KCu3Te3 (potassium copper telluride) in C2/m, monoclinic by r2SCAN+rVV10 → density 5.52 g/cm³, energy above competing phases 2 meV/atom, cohesive energy 3.35 eV/atom, states at Fermi level 0.35 per eV per atom
intermetallic BaAgBi in P6_3/mmc, hexagonal by r2SCAN+rVV10 → density 7.68 g/cm³, energy above competing phases -52 meV/atom, cohesive energy 3.42 eV/atom, states at Fermi level 0.00 per eV per atom
Rh2Pd4H (rhodium palladium hydride) in P-3m1, trigonal by DFT-r2SCAN → density 11.65 g/cm³, cohesive energy 4.19 eV/atom, states at Fermi level 1.143 per eV per atom
Tl2Ca2O5 (thallium calcium oxide) in Cmcm, orthorhombic by DFT-PBE → density 7.23 g/cm³, energy above competing phases 17 meV/atom, cohesive energy 4.27 eV/atom
HP-LaPtSn by DFT-PBE → density 10.35 g/cm³, cohesive energy 5.38 eV/atom, states at Fermi level 0.32 per eV per atom
CsRh2SbAs in I4mm by DFT-PBE → density 6.69 g/cm³, energy above competing phases -6 meV/atom, cohesive energy 4.12 eV/atom, states at Fermi level 0.32 per eV per atom
NiSi4 (nickel silicide) in P3m1, trigonal, no spin by DFT-r2SCAN → density 3.47 g/cm³, cohesive energy 4.75 eV/atom, states at Fermi level 0.186 per eV per atom
KUTaO6 (potassium uranium tantalum oxide) in Cmme, orthorhombic by DFT-r2SCAN → density 4.79 g/cm³, energy above competing phases 98 meV/atom, cohesive energy 6.47 eV/atom
MgAu2Cl4 (magnesium gold chloride) in C2/m, monoclinic by r2SCAN+rVV10 → density 5.86 g/cm³, energy above competing phases 55 meV/atom, cohesive energy 3.18 eV/atom
LiNiO2 in P-1 by DFT-r2SCAN → density 4.98 g/cm³, energy above competing phases 44 meV/atom, cohesive energy 4.49 eV/atom, states at Fermi level 0.06 per eV per atom; vs experimental value: LiNiO2 (R-3m): density 4.78 g/cm³
Sr2Fe3As4 in Ccce by DFT-r2SCAN → density 5.57 g/cm³, cohesive energy 3.88 eV/atom, states at Fermi level 0.217 per eV per atom
ScInTe2 (scandium indium telluride) in R-3m, rhombohedral by DFT-r2SCAN → density 5.59 g/cm³, energy above competing phases 25 meV/atom, cohesive energy 3.74 eV/atom, states at Fermi level 0.10 per eV per atom